{"formula": "MgRh3Ge2", "sg": "Pnma", "case": "(001) surface", "xc": "r²SCAN", "remark": "on (001), with the saddle 0.14 eV below the gas", "barrier to splitting gaseous H2O in r2SCAN [eV]": 0.00}